DFT results

When orthorhombic Ba2SiO4 (single point on the r2SCAN geometry) is calculated with evGW0, the computed minimum direct band gap is 7.78 eV.
When cotunnite-type SnCl2 (structure relaxed with r2SCAN+rVV10) is calculated with G0W0 from r2SCAN, the computed minimum direct band gap is 5.01 eV. Experiment gives it a band gap of 3.9 eV.
We ran r2SCAN+rVV10 on ReTlLi2Cl8 [P-1, #2] and found that its computed minimum direct band gap is 0.54 eV and its computed E_g^SOC is 0.23 eV.
We ran r2SCAN+rVV10 on SbAs [P213, #198] and found that its computed minimum direct band gap is 0.62 eV.
We ran HSE06 on CsKAl2Cl8 [R-3] and found that its computed minimum direct band gap is 7.01 eV and its computed E_g^SOC is 6.98 eV.
We ran HSE06 on PdS2O6F2 [P-3] and found that its computed minimum direct band gap is 4.28 eV.
When Zn2TeSe [I-42d, #122] is calculated with HSE06, the computed minimum direct band gap is 2.22 eV. In experiments on ZnSe0.5Te0.5 (alloy, F-43m), the band gap is 2.3 eV.
We ran HSE06 on Zr3Tm4O12 [P-1, #2] (remark: 4f levels left out) and found that its computed minimum direct band gap is 6.03 eV.
We ran QSGW on Cs2AgVS4 [Fddd] (on the r2SCAN+rVV10 structure) and found that its computed minimum direct band gap is 3.26 eV.
We ran HSE06 on Rb2LaScSe4 [P2/m] and found that its computed minimum direct band gap is 2.53 eV, its computed E_g^SOC is 2.39 eV and its computed smallest direct gap including spin–orbit coupling (SOC) is 2.41 eV.
We ran HSE06 on Ga3InS4 [P63/mmc, #194] and found that its computed minimum direct band gap is 2.25 eV.
When ErHoCBr2 [P3m1, #156] is calculated with HSE06 (remark: 4f levels left out), the computed minimum direct band gap is 1.63 eV.
We ran HSE06 with spin-orbit coupling on marcasite-type OsP2 (single point on the r2SCAN geometry) and found that its computed minimum direct band gap is 1.61 eV.
When Ba5Ru2O10 [C2221] is calculated with HSE06, the computed minimum direct band gap is 2.62 eV.
When Am2MnBaS5 [I4/mcm, #140] is calculated with HSE06, the computed minimum direct band gap is 0.98 eV.
We ran HSE06 on PbTe2 [Pnnm] and found that its computed minimum direct band gap is 0.92 eV, its computed E_g^SOC is 0.14 eV and its computed smallest direct gap including spin–orbit coupling (SOC) is 0.14 eV.